DFT results

Hg3ZnSeTe3 (Cm)
functional: DFT (PBEsol)
cell volume V: 500.6 Å³
number of formula units Z: 2

Zn<sub>4</sub>Ni<sub>3</sub>Li<sub>2</sub> (P-3m1)
functional: DFT (r2SCAN)
conventional cell volume: 106.6 Å³
number of formula units Z: 1
volume per atom: 11.85 Å³

NaI<sub>7</sub>O<sub>18</sub> (P3)
functional: r2SCAN+rVV10
unit cell volume (Z = 1): 386.6 Å³

Ni3Ge2 (Cmcm)
functional: DFT (r2SCAN)
unit cell volume (Z = 16): 974.4 Å³
volume per atom: 12.18 Å³

Mn<sub>2</sub>MgGeO<sub>6</sub> (R3)
functional: DFT (r2SCAN)
conventional cell volume (hexagonal axes): 297.6 Å³
number of atoms in the cell: 30

Li2MgSb (P63/mmc)
functional: DFT (PBEsol)
unit cell volume: 173.5 Å³
number of atoms in the cell: 8
volume per atom: 21.68 Å³

Sn<sub>2</sub>Ag<sub>6</sub>Ca (P4/mmm)
functional: DFT (LDA)
unit cell volume: 179.9 Å³
number of formula units Z: 1

NbV3Ni2 (Fmm2)
functional: DFT (PBEsol)
cell volume V: 315.1 Å³
number of formula units Z: 4